Task: estimate the r2SCAN result for tetragonal La2Ir3PdSb4 (#115).
Answer: ρ 10.8 g/cm3

Task: estimate the r2SCAN result for Ba2Ga3Al4Si (P-4m2).
Answer: absorptive part of the interband relative permittivity at 0.5 eV 34, absorptive part of the interband relative permittivity at 0.75 eV 22, absorptive part of the interband relative permittivity at 1 eV 21, absorptive part of the interband relative permittivity at 1.25 eV 19, absorptive part of the interband relative permittivity at 1.5 eV 22 and absorptive part of the interband relative permittivity at 2 eV 29

Task: estimate the rVV10 result for Lu2PbI2 (R-3m) (remark: without LO-TO splitting).
Answer: maximum zone-center phonon frequency (no LO-TO splitting) 132 cm^-1

Task: estimate the r2SCAN result for monoclinic In3GaTeSe2S (#6).
Answer: average distance d_avg from S to the 3 nearest atoms 2.495 Å and average distance d_avg from Se to the 3 nearest atoms 2.629 Å